Computed values

| Crystal | Symmetry | Case | Functional | Remark | Result |
|---|---|---|---|---|---|
| Al2In2N3P | Pm | neutral In-on-P antisite defect (next to 2 Al and 2 In), 32-atom host supercell | OFR2 | - | theoretical HOMO-LUMO gap 0.000 eV |
| CaV2O6 | C2/m | Re substituting for V, 25% Re | DD-RSH-CAM | - | theoretical HOMO-LUMO gap 2.980 eV; total spin moment per cell 2 μ_B; maximum spin magnetic moment on a single atom 0.990 μ_B |
| VMnInF6 | P312 | neutral F interstitial, 27-atom host supercell | HSE06 hybrid DFT | - | theoretical HOMO-LUMO gap 0.122 eV; total spin moment per cell 20 μ_B; maximum spin magnetic moment on a single atom 4.440 μ_B |
| Ba3VO5 | I4/mcm | neutral Ba vacancy (10-fold site), 36-atom cell | r2SCAN+D3(BJ)-ATM | - | theoretical HOMO-LUMO gap 0.217 eV |
| HfSTe | - | Sn atom occupying a Hf lattice site (12-fold site) in a sheet, 1 in every 12 substituted | HSE06 hybrid DFT | doubtful | theoretical HOMO-LUMO gap 0.128 eV |
| AlGa2In3As6 | Pm | neutral Ga interstitial, 24-atom host supercell | HSE06 hybrid DFT | - | theoretical HOMO-LUMO gap 0.000 eV |
| K2TeSe3 | P21/c | Sb atom occupying a Se lattice site (site 3 of 3), 1 in every 12 substituted | HSE06 hybrid DFT | doubtful: the k-mesh, or the interpolation on it, may be too coarse | theoretical HOMO-LUMO gap 0.070 eV |
| delafossite CuYO2 | R-3m | Ge atom occupying a Cu lattice site, 1 in every 7 substituted | GGA-PBEsol | - | theoretical HOMO-LUMO gap 0.032 eV |
| WO2Cl2 | - | S substituting for Cl in a sheet, 12.5% S | HISS | - | theoretical HOMO-LUMO gap 1.756 eV; total spin moment per cell 1 μ_B; maximum spin magnetic moment on a single atom 0.492 μ_B |
| Cu2HgSnSSe3 | Cm | In substituting for Sn, 1 in 4 | r2SCAN meta-GGA | - | theoretical HOMO-LUMO gap 0.000 eV |